{"compound": "Y₃SbS", "space_group": "Cmcm", "method": "r2SCAN+rVV10", "spin contribution to the total magnetic moment with SOC [μB per formula unit]": 0.44}
{"compound": "InCr₅Se₈", "space_group": "Cm", "method": "r2SCAN shifted to the HSE06 gap", "calculated onset energy in excess of the band gap Eg [eV]": 0.26, "E_onset (direct absorption, α = 10/μm) [eV]": 1.39, "coefficient of direct absorption for 589 nm light [per μm]": 30, "ideal solar cell efficiency for a 0.5 μm thick absorber with direct absorption only [%]": 23.9}
{"compound": "Sr₂Pd₃CuGe₄", "space_group": "P4̄m2", "method": "DFT-r2SCAN", "unscreened Drude plasma frequency ħω_p [eV]": 4.97, "smallest principal value of unscreened ħω_p [eV]": 3.32, "energy of the lowest plasmon mode [eV]": 12.92, "−ε′/ε″ (633 nm)": 1.1, "total solar absorptance of an opaque surface [%]": 32, "VLT (10 nm film) [%]": 44}
{"compound": "Sc₄Os₇Ge₆", "space_group": "Im3̄m", "method": "DFT-r2SCAN", "crystallographic density Dx [g/cm³]": 12.03, "ΔE vs. competing phases [meV atom⁻¹]": 29, "crystal binding energy relative to isolated atoms [eV atom⁻¹]": 6.14, "total DOS at the Fermi energy [per eV per atom]": 0.87}
{"compound": "La₃VO₅(OH)₃", "space_group": "P2₁/m", "method": "DFT-HSE06", "calculated smallest valence-to-conduction band separation at the same k-point [eV]": 3.50}
{"compound": "ZrMo3N4", "space_group": "Pm-3m", "method": "DFT-r2SCAN", "crystallographic density Dx [g/cm³]": 8.40, "ΔE vs. competing phases [meV atom⁻¹]": 323, "crystal binding energy relative to isolated atoms [eV atom⁻¹]": 5.81, "total DOS at the Fermi energy [per eV per atom]": 0.49}
{"compound": "Fr₄SnTe₄", "space_group": "P4̄3n", "method": "r2SCAN+rVV10", "crystallographic density Dx [g/cm³]": 5.34, "ΔE vs. competing phases [meV atom⁻¹]": 6}
{"compound": "Hf₄TaNbSe₆Te₆", "space_group": "P1", "method": "PBEsol+DMFT", "largest screened d-shell local moment in the paramagnetic phase [Bohr magnetons]": 0.490, "maximum instantaneous local moment of a d shell [Bohr magnetons]": 1.800, "quasiparticle mass enhancement 1/Z": 1.143}